Computed values

crystal & functional & remark & interlayer binding energy [meV/Å²] & interlayer distance [Å] & potential step due to the interface dipole [eV] \\
\hline
vertical MoxW1−xSe2 (x = 0.75)/HfNI heterostructure of monolayers & r²SCAN+rVV10 & - & 16.4 & 3.67 & 0.0948 \\
ZrSSe on ZrSeS & r²SCAN+rVV10 & - & 13.6 & 3.35 & -0.0172 \\
CdBr2 on HfS2 & r²SCAN+rVV10 & - & 11.3 & 3.43 & -0.0681 \\
vertical WSSe/MoS2 heterostructure of monolayers & r²SCAN+rVV10 & - & 17.9 & 3.50 & -0.0769 \\
LaOBr on HfSe2 & r²SCAN+rVV10 & - & 11.3 & 3.48 & -0.0770 \\
vertical PtSSe/ZrSSe heterostructure of monolayers & r²SCAN+rVV10 & - & 14.5 & 3.44 & -0.0912 \\
vertical BN/WTeSe heterostructure of monolayers & r²SCAN+rVV10 & - & 17.0 & 3.48 & -0.157 \\
vertical PtTeS/WSe2 heterostructure of monolayers & r²SCAN+rVV10 & unreliable, as it has next to no gap & 16.9 & 3.32 & 0.296 \\
vertical PtSSe/MoxW1−xS2 (x = 0.5) heterostructure of monolayers & r²SCAN+rVV10 & - & 16.06 & 3.442 & -0.037 \\